Computed values

## BaMnFeO4 (Cmc21)
DFT (r2SCAN) results
magnetic moment: 0.00 μB/formula unit

## Ag$_2$MgFeF$_7$ weberite
r²SCAN+U results
magnetic moment: 0.00 μB/formula unit